First-principles data

formula	symmetry	method	result
GeSbS3	#148	LDA	volume of the unit cell (hexagonal axes, 30 atoms) 669.2 Å³
chalcopyrite MnGeAs2	-	PBE	unit-cell volume 377.9 Å³; number of atoms in the cell 16